Computed values

crystal, space group, method, result
BaSrCu3CmO7, Pmm2, r²SCAN+U, Fermi-level density of states 0.20 per eV per atom; Sommerfeld constant without mass enhancement 0.58 ×10⁻⁴ k_B/K per atom; crystallographic density Dx 7.49 g/cc; net magnetisation 0.00 μB per formula unit; SOC-corrected formation energy -2.037 eV per atom
Sc3O2F5, Pnma, r²SCAN, vibrational entropy S_vib at T = 50 K 6 J/(mol K); vibrational entropy S_vib at T = 100 K 34 J/(mol K); vibrational entropy S_vib at T = 200 K 113 J/(mol K); vibrational entropy S_vib at T = 298 K 185 J/(mol K); vibrational entropy S_vib at T = 600 K 338 J/(mol K); vibrational entropy S_vib at T = 1000 K 461 J/(mol K)
Al4TiO8, C2/m, r²SCAN, heat capacity at 50 K and constant volume 10 J/(mol K); heat capacity at 100 K and constant volume 52 J/(mol K); heat capacity at 200 K and constant volume 148 J/(mol K); heat capacity at 298 K and constant volume 212 J/(mol K); heat capacity at 600 K and constant volume 287 J/(mol K); heat capacity at 1000 K and constant volume 309 J/(mol K)
Sc5Sn4, P63/mcm, r²SCAN, E_hull 42 meV/atom; energy of cohesion 4.38 eV per atom; Fermi-level density of states 0.66 per eV per atom; Sommerfeld constant without mass enhancement 13.86 mJ/(mol K²); crystallographic density Dx 5.60 g/cc; SOC-corrected formation energy -0.692 eV per atom